DFT results

With HSE06, we obtain for intermetallic BaScHg$_{2}$Al$_{2}$ [P$\bar{3}$m1, trigonal] a volume of the conventional unit cell (6 atoms) of 151.6 Å³.
With r²SCAN, we obtain for intermetallic La$_{2}$PdNiCu [P2$_{1}$/m, monoclinic] a unit cell volume of 218.3 Å³ and a number of formula units Z of 2.
With r²SCAN, we obtain for intermetallic Cu$_{3}$AuSn [P2$_{1}$3, cubic] a conventional cell volume of 313.2 Å³ and a number of atoms in the cell of 20.
With r2SCAN+D4, we obtain for Au1 Br8 Te1 [P$\bar{1}$, triclinic] a unit-cell volume of 671.2 Å³, a number of atoms in the cell of 20 and a volume per atom of 33.56 Å³.
Calculations on IrPtPdSi3 [P4mm] with MACE-MPA-0 (machine-learned potential) (remark: doubtful: it relaxed to a cell whose proportions differ from the given one's by over 8%) yield a conventional cell volume (Z = 1) of 83.21 Å³.
With PBEsol, we obtain for ordered Hf$_{0.5}$Ti$_{0.5}$O$_{2}$ [P2$_{1}$2$_{1}$2, orthorhombic] a conventional cell volume of 133.2 Å³ and a number of atoms in the cell of 12.
With r2SCAN+rVV10, we obtain for Br1 Te2 [Imm2, orthorhombic] a conventional cell volume of 403.6 Å³, a number of atoms in the cell of 12 and a volume per atom of 33.63 Å³.
With PBEsol, we obtain for SrMgCu2Ge2 [P-3m1] a unit cell volume (6 atoms) of 111.2 Å³.